Calculated properties

Task: estimate the HSEsol result for Au3KS2 in R-3m, no. 166.
Answer: conventional cell volume (hexagonal axes) 584.1 Å³ and number of atoms in the cell 18